Simulation summary

1. B19 AuCd: BEEF-vdW (remark: doubtful: it relaxed to a cell whose proportions differ from the given one's by over 8%) volume of the conventional unit cell 80.91 Å³, number of formula units Z 2